Simulation summary

orthorhombic SrNi2Si4 (Fddd)
functional: PBE
unit cell volume: 1031 Å³
number of atoms in the cell: 56

cubic LiNbRuPb (F-43m)
functional: PBEsol
conventional cell volume: 256.0 Å³
number of formula units Z: 4

NiZnAl4 (I4/mcm)
functional: r2SCAN
conventional cell volume: 360.2 Å³
number of atoms in the cell: 24

orthorhombic Sc6Co5Ru (Immm)
functional: r2SCAN
unit cell volume: 374.9 Å³
number of atoms in the cell: 24

monoclinic Co2PdNiGe4 (Pm)
functional: PBEsol
volume of the unit cell: 108.7 Å³
number of atoms in the cell: 8

hexagonal NaLiCO3 (P-6)
functional: HSE06
unit cell volume (18 atoms): 196.4 Å³

hexagonal TiHfC2 (P63mc)
functional: PBE
cell volume V: 104.2 Å³
number of formula units Z: 2

Ti2PdZn (P4mm)
functional: PET-OMat-S (machine-learned potential)
volume of the conventional unit cell (4 atoms): 62.70 Å³

Ir3TeS (R3)
functional: r2SCAN
unit cell volume (hexagonal axes, 15 atoms): 268.9 Å³

cubic Hf3TiO8 (P-43m)
functional: PET-OMat-S+D3(BJ) (machine-learned potential)
unit-cell volume: 128.3 Å³
number of formula units Z: 1

SbTeI (C2/m)
functional: r2SCANh
unit-cell volume: 451.9 Å³
number of formula units Z: 4
volume per atom: 37.66 Å³

monoclinic Cs2Ge2Se5 (P21/c)
functional: vdW-DF-C09
volume of the conventional unit cell: 2613 Å³
number of atoms in the cell: 72